First-principles data

Task: estimate the HSE06+SOC result for the InP–In0.5Al0.1875Ga0.3125As heterointerface, (001) orientation, at the in-plane lattice constant of InP.
Answer: CBO (In0.5Al0.1875Ga0.3125As relative to InP) -0.111 eV, VBO (InP relative to In0.5Al0.1875Ga0.3125As) -0.342 eV, calculated energy gap of InP 1.384 eV and calculated energy gap of In0.5Al0.1875Ga0.3125As 0.931 eV